First-principles data

DFT-r2SCAN gives NpZrC2 in R-3m a mass density of 10.18 g cm⁻³, a signed distance to the hull of all other phases (positive above) of 46 meV atom⁻¹, a cohesion energy of 6.93 eV atom⁻¹ and a density of states at the Fermi level of 0.38 per eV per atom.
r²SCAN+rVV10 gives cubic pyrochlore Cd2Re2O7 a mass density of 8.88 g cm⁻³, a signed distance to the hull of all other phases (positive above) of -3 meV atom⁻¹, a cohesion energy of 5.10 eV atom⁻¹ and a density of states at the Fermi level of 0.24 per eV per atom. Experimentally, it has a density of 8.82 g/cm³ (pyrochlore, single crystal, pycnometry).